DFT results

SmMg2H7 [P41212] by r²SCAN shifted to the HSE06 gap → static refractive index n(0) 2.32, clamped-ion dielectric permittivity ε(∞) 5.39, index of refraction n for 589 nm light 2.45, long-wavelength Δn 0.028, birefringence at a wavelength of 589 nm 0.033, Abbe number 13
monoclinic RbICl6 [C2/c] by r²SCAN+rVV10 shifted to the HSE06 gap → static refractive index n(0) 2.26, clamped-ion dielectric permittivity ε(∞) 5.13, index of refraction n for 589 nm light 2.50, long-wavelength Δn 0.044, birefringence at a wavelength of 589 nm 0.071, Abbe number 5.7
orthorhombic InBiTe [Pnma] by r²SCAN shifted to the HSE06 gap with spin–orbit coupling → static refractive index n(0) 4.22, clamped-ion dielectric permittivity ε(∞) 17.9, index of refraction n for 589 nm light 4.35, long-wavelength Δn 0.932, birefringence at a wavelength of 589 nm 1.183, direct optical absorption onset E_onset at 1 μm⁻¹ 0.47 eV
triclinic (C6H18N2)Cl2 [P-1] by r²SCAN+rVV10 shifted to the HSE06 gap → static refractive index n(0) 1.62, clamped-ion dielectric permittivity ε(∞) 2.61, index of refraction n for 589 nm light 1.63, long-wavelength Δn 0.034, birefringence at a wavelength of 589 nm 0.037, Abbe number 59
trigonal HgNpS2O8 [P-3m1] by r²SCAN+rVV10 shifted to the HSE06 gap → static refractive index n(0) 1.91, clamped-ion dielectric permittivity ε(∞) 3.63, index of refraction n for 589 nm light 2.13, long-wavelength Δn 0.236, birefringence at a wavelength of 589 nm 0.922, direct optical absorption onset E_onset at 1 μm⁻¹ 1.62 eV
monoclinic NpTl2I2Cl4 [C2/m] by r²SCAN+rVV10 shifted to the HSE06 gap → static refractive index n(0) 2.06, clamped-ion dielectric permittivity ε(∞) 4.24, index of refraction n for 589 nm light 2.15, long-wavelength Δn 0.041, birefringence at a wavelength of 589 nm 0.055, direct optical absorption onset E_onset at 1 μm⁻¹ 2.72 eV
triclinic C14H7ClN4O5 [P-1] by r²SCAN+rVV10 shifted to the HSE06 gap → static refractive index n(0) 1.92, clamped-ion dielectric permittivity ε(∞) 3.68, index of refraction n for 589 nm light 2.01, long-wavelength Δn 0.625, birefringence at a wavelength of 589 nm 0.742, Abbe number 11
RbKNpO4 [I4mm] by r²SCAN shifted to the HSE06 gap → static refractive index n(0) 1.88, clamped-ion dielectric permittivity ε(∞) 3.55, index of refraction n for 589 nm light 1.93, long-wavelength Δn 0.002, birefringence at a wavelength of 589 nm 0.021, Abbe number 24
monoclinic PuLa2Na3Se6 [C2/m] by r²SCAN+rVV10 shifted to the HSE06 gap → static refractive index n(0) 2.22, clamped-ion dielectric permittivity ε(∞) 4.94, index of refraction n for 589 nm light 2.32, long-wavelength Δn 0.140, birefringence at a wavelength of 589 nm 0.171, direct optical absorption onset E_onset at 1 μm⁻¹ 2.96 eV
cubic Sc4Au3LaO12 [Im-3] by r²SCAN shifted to the HSE06 gap → static refractive index n(0) 2.28, clamped-ion dielectric permittivity ε(∞) 5.20, index of refraction n for 589 nm light 2.36, Abbe number 20, direct optical absorption onset E_onset at 1 μm⁻¹ 3.64 eV, theoretical E_onset − Eg 0.16 eV
Ba2LaSbO6 [Pn-3] by r²SCAN shifted to the HSE06 gap → static refractive index n(0) 1.94, clamped-ion dielectric permittivity ε(∞) 3.78, index of refraction n for 589 nm light 1.98, Abbe number 42, direct optical absorption onset E_onset at 1 μm⁻¹ 6.23 eV, theoretical E_onset − Eg 0.42 eV
monoclinic InLa2Rb3S6 [C2/m] by r²SCAN+rVV10 shifted to the HSE06 gap → static refractive index n(0) 2.20, clamped-ion dielectric permittivity ε(∞) 4.82, index of refraction n for 589 nm light 2.32, long-wavelength Δn 0.118, birefringence at a wavelength of 589 nm 0.168, Abbe number 11
monoclinic C6H15NO8 [P2_1] by r²SCAN+rVV10 shifted to the HSE06 gap → static refractive index n(0) 1.56, clamped-ion dielectric permittivity ε(∞) 2.42, index of refraction n for 589 nm light 1.57, long-wavelength Δn 0.081, birefringence at a wavelength of 589 nm 0.085, Abbe number 70
monoclinic RuCdCsBr6 [C2] by r²SCAN+rVV10 shifted to the HSE06 gap → static refractive index n(0) 1.91, clamped-ion dielectric permittivity ε(∞) 3.64, index of refraction n for 589 nm light 2.25, long-wavelength Δn 0.077, birefringence at a wavelength of 589 nm 0.665, direct optical absorption onset E_onset at 1 μm⁻¹ 2.00 eV
monoclinic Ca2TeO5 [C2/c] by r²SCAN shifted to the HSE06 gap → static refractive index n(0) 1.86, clamped-ion dielectric permittivity ε(∞) 3.47, index of refraction n for 589 nm light 1.89, long-wavelength Δn 0.032, birefringence at a wavelength of 589 nm 0.031, Abbe number 41
monoclinic ScB12H12 [C2/c] by r²SCAN shifted to the HSE06 gap → static refractive index n(0) 1.84, clamped-ion dielectric permittivity ε(∞) 3.40, index of refraction n for 589 nm light 1.90, long-wavelength Δn 0.058, birefringence at a wavelength of 589 nm 0.086, direct optical absorption onset E_onset at 1 μm⁻¹ 2.40 eV
monoclinic NpRb2O2Cl4 [C2/m] by r²SCAN+rVV10 shifted to the HSE06 gap → static refractive index n(0) 1.72, clamped-ion dielectric permittivity ε(∞) 2.96, index of refraction n for 589 nm light 1.75, long-wavelength Δn 0.031, birefringence at a wavelength of 589 nm 0.050, Abbe number 33
monoclinic PtNiLi4O6 [C2] by r²SCAN+U shifted to the HSE06 gap → static refractive index n(0) 2.49, clamped-ion dielectric permittivity ε(∞) 6.18, index of refraction n for 589 nm light 2.82, long-wavelength Δn 0.281, birefringence at a wavelength of 589 nm 0.425, direct optical absorption onset E_onset at 1 μm⁻¹ 2.46 eV
rhombohedral PaRbN2 [R-3m] by r²SCAN shifted to the HSE06 gap with spin–orbit coupling → static refractive index n(0) 2.37, clamped-ion dielectric permittivity ε(∞) 5.60, index of refraction n for 589 nm light 2.50, long-wavelength Δn 0.329, birefringence at a wavelength of 589 nm 0.398, Abbe number 13
monoclinic GaZnCuSe3 [Cm] by r²SCAN shifted to the HSE06 gap → static refractive index n(0) 2.73, clamped-ion dielectric permittivity ε(∞) 7.44, index of refraction n for 589 nm light 2.96, long-wavelength Δn 0.058, birefringence at a wavelength of 589 nm 0.246, direct optical absorption onset E_onset at 1 μm⁻¹ 1.31 eV
tetragonal GdFrTe4 [P4/nbm] by r²SCAN+rVV10 shifted to the HSE06 gap → static refractive index n(0) 3.00, clamped-ion dielectric permittivity ε(∞) 8.98, index of refraction n for 589 nm light 3.83, long-wavelength Δn 0.808, birefringence at a wavelength of 589 nm 1.740, direct optical absorption onset E_onset at 1 μm⁻¹ 1.73 eV
hexagonal MnCsH3 [P6_3/mmc] by r²SCAN shifted to the HSE06 gap → static refractive index n(0) 1.92, clamped-ion dielectric permittivity ε(∞) 3.67, index of refraction n for 589 nm light 2.05, long-wavelength Δn 0.230, birefringence at a wavelength of 589 nm 0.303, direct optical absorption onset E_onset at 1 μm⁻¹ 2.74 eV
CaTiF6 [Fm-3m] by r²SCAN shifted to the HSE06 gap → static refractive index n(0) 1.43, clamped-ion dielectric permittivity ε(∞) 2.06, index of refraction n for 589 nm light 1.45, Abbe number 51, direct optical absorption onset E_onset at 1 μm⁻¹ 7.19 eV, theoretical E_onset − Eg 0.12 eV
triclinic C14H12N2O5 [P-1] by r²SCAN+rVV10 shifted to the HSE06 gap → static refractive index n(0) 1.88, clamped-ion dielectric permittivity ε(∞) 3.53, index of refraction n for 589 nm light 2.00, long-wavelength Δn 0.697, birefringence at a wavelength of 589 nm 0.888, Abbe number 7.6
trigonal PdZnHgF6 [P-31c] by r²SCAN shifted to the HSE06 gap → static refractive index n(0) 1.68, clamped-ion dielectric permittivity ε(∞) 2.84, index of refraction n for 589 nm light 1.72, long-wavelength Δn 0.036, birefringence at a wavelength of 589 nm 0.037, Abbe number 26
rhombohedral Ni4CdO8 [R-3m] by r²SCAN+U shifted to the HSE06 gap → static refractive index n(0) 2.54, clamped-ion dielectric permittivity ε(∞) 6.45, index of refraction n for 589 nm light 2.88, long-wavelength Δn 0.397, birefringence at a wavelength of 589 nm 0.530, direct optical absorption onset E_onset at 1 μm⁻¹ 2.00 eV
monoclinic NbPb2K3S6 [C2/m] by r²SCAN+rVV10 shifted to the HSE06 gap → static refractive index n(0) 3.13, clamped-ion dielectric permittivity ε(∞) 9.77, long-wavelength Δn 0.982, birefringence at a wavelength of 589 nm 1.136, direct optical absorption onset E_onset at 1 μm⁻¹ 1.36 eV
BeP2 [P41212] by r²SCAN shifted to the HSE06 gap → static refractive index n(0) 2.86, clamped-ion dielectric permittivity ε(∞) 8.20, index of refraction n for 589 nm light 3.09, long-wavelength Δn 0.061, birefringence at a wavelength of 589 nm 0.081, direct optical absorption onset E_onset at 1 μm⁻¹ 2.67 eV
NaP [P212121] by r²SCAN shifted to the HSE06 gap → static refractive index n(0) 2.67, clamped-ion dielectric permittivity ε(∞) 7.14, index of refraction n for 589 nm light 3.17, long-wavelength Δn 0.410, birefringence at a wavelength of 589 nm 0.558, direct optical absorption onset E_onset at 1 μm⁻¹ 1.60 eV